[BEEF-vdW] PrRu4P12 (Im-3): volume = 15.7 Å³/atom
[r2SCAN] lanthanum orthotellurate (P321, trigonal): volume = 15.5 Å³/atom
[PBEsol] LuFeSi (Pnma, orthorhombic): volume = 15.3 Å³/atom
[r2SCAN] V6Cr5Ge (Immm, orthorhombic): volume = 12.9 Å³/atom
[r2SCAN] CaPaAsO2 (I4mm): volume = 17.6 Å³/atom
[PBEsol] cubic Zr2C (Fd-3m): volume = 16.9 Å³/atom
[MACE-MPA-0 (machine-learned potential)] Au3In4Sn (P4mm) (remark: doubtful: it relaxed to a cell whose proportions differ from the given one's by over 8%): volume = 23.2 Å³/atom
[r2SCAN] Mn3NiSb4 (P6_3/mmc, hexagonal): volume = 20.1 Å³/atom
[r2SCAN] TiNbPt6 (P4/mmm, tetragonal): volume = 15.4 Å³/atom
[PET-OMat-S (machine-learned potential)] SrGeS2 (P4/mmm): volume = 24.4 Å³/atom
[r2SCAN] ReTcO6 (Fm-3m, cubic): volume = 13.1 Å³/atom
[r2SCAN] Ti2NbAl3 (P-6m2, hexagonal): volume = 16.8 Å³/atom